## Au11Bi3 (Immm)
r2SCAN results
width of hyperbolic range: 0.00 eV
mean interband ε2 from 800 to 2500 nm: 65

## MnNiAl2 (P4/mmm)
r2SCAN results
width of hyperbolic range: 0.00 eV
mean interband ε2 from 800 to 2500 nm: 25

## Ga2Al (Cmmm)
r2SCAN results
width of hyperbolic range: 0.00 eV
mean interband ε2 from 800 to 2500 nm: 91

## Sr2Zn3Ge (Fmmm)
r2SCAN results
width of hyperbolic range: 0.00 eV
mean interband ε2 from 800 to 2500 nm: 38